Mn2SnF8 (space group C2/m) by r2SCAN+U -> average Bader volume of Mn 10.1 Å³, average Bader volume of Sn 9.2 Å³, average Bader volume of F 13.7 Å³
Na2SnGeCl6 (space group R3) by r2SCAN+rVV10 -> average Bader volume of Na 9.2 Å³, average Bader volume of Sn 26.4 Å³, average Bader volume of Ge 20.6 Å³, average Bader volume of Cl 34.5 Å³
Pu2OBr8 (space group Immm) by r2SCAN+rVV10 -> average Bader volume of Pu 17.8 Å³, average Bader volume of O 15.4 Å³, average Bader volume of Br 38.4 Å³
Fe2CuAl (space group I4/mmm) by DFT (r2SCAN) -> average Bader volume of Fe 13.1 Å³, average Bader volume of Cu 14.8 Å³, average Bader volume of Al 7.6 Å³
FrLaZnSe3 (space group Cmcm) by r2SCAN+rVV10 -> average Bader volume of Fr 43.3 Å³, average Bader volume of La 21.6 Å³, average Bader volume of Zn 15.1 Å³, average Bader volume of Se 39.1 Å³
La2AgC2 (space group C2/c) by DFT (r2SCAN) -> average Bader volume of La 23.1 Å³, average Bader volume of Ag 34.7 Å³, average Bader volume of C 15.0 Å³
YCoIn4Ga (space group P4/mmm) by DFT (r2SCAN) -> average Bader volume of Y 16.3 Å³, average Bader volume of Co 15.4 Å³, average Bader volume of In 23.0 Å³, average Bader volume of Ga 23.5 Å³
Ti4MoFe3 (space group P4/mmm) by DFT (r2SCAN) -> average Bader volume of Ti 9.7 Å³, average Bader volume of Mo 19.7 Å³, average Bader volume of Fe 16.5 Å³
CrGeSe3 (space group P21/m) by r2SCAN+rVV10 -> average Bader volume of Cr 10.7 Å³, average Bader volume of Ge 15.4 Å³, average Bader volume of Se 27.5 Å³
CaCo5P3 (space group Cmcm) by DFT (r2SCAN) -> average Bader volume of Ca 12.7 Å³, average Bader volume of Co 11.0 Å³, average Bader volume of P 15.4 Å³
LiGaHfCl6 (space group P-31c) by r2SCAN+rVV10 -> average Bader volume of Li 3.6 Å³, average Bader volume of Ga 23.1 Å³, average Bader volume of Hf 11.5 Å³, average Bader volume of Cl 31.5 Å³
Na2AgBiBr6 (space group R3) by r2SCAN+rVV10 -> average Bader volume of Na 9.6 Å³, average Bader volume of Ag 20.3 Å³, average Bader volume of Bi 22.2 Å³, average Bader volume of Br 38.9 Å³
Cu2PdSi (space group I-4m2) by DFT (r2SCAN) -> average Bader volume of Cu 10.8 Å³, average Bader volume of Pd 15.4 Å³, average Bader volume of Si 12.9 Å³
Sc4Rh3Ag (space group P4/mmm) by DFT (r2SCAN) -> average Bader volume of Sc 10.6 Å³, average Bader volume of Rh 23.8 Å³, average Bader volume of Ag 25.4 Å³
C3H7CdNO6 (space group Pna21) by r2SCAN+rVV10 -> average Bader volume of N 15.1 Å³, average Bader volume of H 4.2 Å³, average Bader volume of Cd 14.5 Å³, average Bader volume of C 6.1 Å³, average Bader volume of O 15.9 Å³
TiVMo14 (space group Cmmm) by DFT (r2SCAN) -> average Bader volume of Ti 9.8 Å³, average Bader volume of V 11.2 Å³, average Bader volume of Mo 16.2 Å³
LaRhSn3 (space group P2/m) by DFT (r2SCAN) -> average Bader volume of La 24.1 Å³, average Bader volume of Rh 23.0 Å³, average Bader volume of Sn 27.1 Å³
Rb5GaBr6 (space group C2/m) by r2SCAN+rVV10 -> average Bader volume of Rb 29.3 Å³, average Bader volume of Ga 27.1 Å³, average Bader volume of Br 46.8 Å³
CaMgAu6 (space group Pmm2) by DFT (r2SCAN) -> average Bader volume of Ca 11.5 Å³, average Bader volume of Mg 5.8 Å³, average Bader volume of Au 21.8 Å³
Mg3Pt3Al (space group Cmmm) by DFT (r2SCAN) -> average Bader volume of Mg 6.3 Å³, average Bader volume of Pt 30.6 Å³, average Bader volume of Al 8.4 Å³
Mo(PO4)F (space group C2/m) by r2SCAN+U -> average Bader volume of Mo 10.9 Å³, average Bader volume of P 2.8 Å³, average Bader volume of O 15.7 Å³, average Bader volume of F 13.9 Å³
KFeBr3 (space group Pnma) by r2SCAN+U+rVV10 -> average Bader volume of K 20.7 Å³, average Bader volume of Fe 12.2 Å³, average Bader volume of Br 34.4 Å³
B2 ZrRu (space group Pm-3m) by DFT (r2SCAN) -> average Bader volume of Zr 13.0 Å³, average Bader volume of Ru 21.6 Å³
SrFeCoP2 (space group I-4m2) by DFT (r2SCAN) -> average Bader volume of Sr 17.9 Å³, average Bader volume of Fe 11.4 Å³, average Bader volume of Co 11.7 Å³, average Bader volume of P 20.3 Å³
scandium digermanide (ScGe2) (space group I41/amd) by DFT (r2SCAN) -> average Bader volume of Sc 11.2 Å³, average Bader volume of Ge 22.0 Å³
Mo3S3Br (space group R-3) by DFT (r2SCAN) -> average Bader volume of Mo 13.3 Å³, average Bader volume of S 23.3 Å³, average Bader volume of Br 29.3 Å³
La2Rh4InGa3 (space group P-4m2) by DFT (r2SCAN) -> average Bader volume of La 21.5 Å³, average Bader volume of Rh 21.8 Å³, average Bader volume of In 19.0 Å³, average Bader volume of Ga 15.4 Å³
Na2HgSnTe4 (space group C2) by r2SCAN+rVV10 -> average Bader volume of Na 11.6 Å³, average Bader volume of Hg 29.8 Å³, average Bader volume of Sn 25.9 Å³, average Bader volume of Te 54.8 Å³
Sc4MgRu5 (space group P4/mmm) by DFT (r2SCAN) -> average Bader volume of Sc 9.9 Å³, average Bader volume of Mg 5.2 Å³, average Bader volume of Ru 23.1 Å³
Ca3Ag2Al7 (space group R-3m) by DFT (r2SCAN) -> average Bader volume of Ca 14.5 Å³, average Bader volume of Ag 25.8 Å³, average Bader volume of Al 21.0 Å³
BaRu4As12 (space group Im-3) by DFT (r2SCAN) -> average Bader volume of Ba 22.6 Å³, average Bader volume of Ru 16.8 Å³, average Bader volume of As 18.9 Å³
La2YPd4Ge3 (space group P-4m2) by DFT (r2SCAN) -> average Bader volume of La 22.5 Å³, average Bader volume of Y 15.7 Å³, average Bader volume of Pd 21.9 Å³, average Bader volume of Ge 20.2 Å³